First-principles data

HSE06 predicts that Ga on Al's site next to a vacancy of O in θ-Al2O3 (space group C2/m) (remark: Ga_Al–v_O(+2) has rearranged away from the named sites) has a binding energy of the complex ((Ga_Al–V_O)•• from Ga_Al× + V_O••, energy released on pairing) of 0.03 eV.

HSE06 predicts that the carbon-carbon pair (C_Si–C_Si) in 4H-SiC has a binding energy of the complex ((C_Si–C_Si)•• from C_Si× + C_Si× + 2 h⁺, energy released on pairing) of 0.29 eV, a binding energy of the complex ((C_Si–C_Si)• from C_Si× + C_Si× + h⁺, energy released on pairing) of 0.13 eV and a binding energy of the complex ((C_Si–C_Si)× from C_Si× + C_Si×, energy released on pairing) of -0.10 eV.

HSE06 gives the carbon-zirconium pair (C_O–Zr_Si) in α-quartz SiO2 a binding energy of the complex ((C_O–Zr_Si)× from C_O× + Zr_Si×, energy released on pairing) of -0.53 eV.

r2SCAN predicts that Mg on Hf's site next to Y on Hf's site in HfZrO4 (space group Pc) (an ordered alloy) (remark: Mg_Hf–Y_Hf(-3) can rearrange into a lower defect; Mg_Hf–Y_Hf can rearrange into a lower defect) has a binding energy of the complex ((Mg_Hf–Y_Hf)′′′ from Mg_Hf′′ + Y_Hf′, energy released on pairing) of -0.26 eV.

PBE0 predicts that Ga on Sn's site next to interstitial H in rutile SnO2 (space group P42/mnm) has a binding energy of the complex ((Ga_Sn–H_i)• from Ga_Sn× + H_i•, energy released on pairing) of 0.38 eV and a binding energy of the complex ((Ga_Sn–H_i)× from Ga_Sn′ + H_i•, energy released on pairing) of 0.80 eV.

HSE06 predicts that the oxygen-scandium pair (O_N–Sc_Ga) in GaN has a binding energy of the complex (E_F at the VBM, energy released on pairing) of 0.35 eV, a binding energy of the complex (E_F at midgap, energy released on pairing) of 0.35 eV, a binding energy of the complex (E_F at the CBM, energy released on pairing) of 0.35 eV and a binding energy of the complex (neutral defects, energy released on pairing) of 0.35 eV.

HSE06 gives Cl on O's site next to Hf on Zr's site in monoclinic ZrO2 (space group P21/c) (remark: Cl_O–Hf_Zr(+3) has rearranged away from the named sites; the host may rearrange around Cl_O–Hf_Zr(+3); the host may rearrange around Cl_O(+3)) a binding energy of the complex (Fermi level at the host's own trapped hole's level, energy released on pairing) of 0.01 eV.

r2SCAN predicts that the silicon-silicon pair (Si_Zn–Si_Zn) in ZnO (remark: Si_Zn–Si_Zn(+4) may not be converged) has a binding energy of the complex ((Si_Zn–Si_Zn)•••• from Si_Zn•• + Si_Zn••, energy released on pairing) of -2.15 eV.

HSE06 gives B on Si's site next to Sb on Si's site in diamond cubic Si (space group Fd-3m) a binding energy of the complex ((B_Si–Sb_Si)× from B_Si′ + Sb_Si•, energy released on pairing) of 0.56 eV.

PBE0 gives the nitrogen-silicon pair (N_O–Si_Sc) in bixbyite Sc2O3 a binding energy of the complex ((N_O–Si_Sc)••••• from N_O•••• + Si_Sc•, energy released on pairing) of 0.43 eV, a binding energy of the complex ((N_O–Si_Sc)•••• from N_O••• + Si_Sc•, energy released on pairing) of 1.12 eV, a binding energy of the complex ((N_O–Si_Sc)••• from N_O•• + Si_Sc•, energy released on pairing) of 0.79 eV, a binding energy of the complex ((N_O–Si_Sc)•• from N_O• + Si_Sc•, energy released on pairing) of 0.80 eV, a binding energy of the complex ((N_O–Si_Sc)• from N_O× + Si_Sc•, energy released on pairing) of 0.70 eV and a binding energy of the complex ((N_O–Si_Sc)× from N_O′ + Si_Sc•, energy released on pairing) of 0.78 eV.

r2SCAN predicts that the fluorine-silicon pair (F_O–Si_La) in hexagonal La2O3 has a binding energy of the complex ((F_O–Si_La)•• from F_O• + Si_La•, energy released on pairing) of 0.26 eV and a binding energy of the complex ((F_O–Si_La)× from F_O• + Si_La′, energy released on pairing) of 0.43 eV.

HSE06 predicts that the magnesium-vacancy pair (Mg_Ti–V_O) in rutile (TiO2) (remark: sensitive to the host's soft mode; the host may rearrange around Mg_Ti–v_O(+2)) has a binding energy of the complex (Fermi level at the host's own trapped hole's level, energy released on pairing) of 0.63 eV.

HSE06 gives Be on Ga's site next to a vacancy of As in zinc-blende GaAs (space group F-43m) (remark: v_As can rearrange into a lower defect) a binding energy of the complex ((Be_Ga–V_As)•• from Be_Ga′ + V_As•••, energy released on pairing) of 1.06 eV and a binding energy of the complex ((Be_Ga–V_As)× from Be_Ga′ + V_As•, energy released on pairing) of 0.56 eV.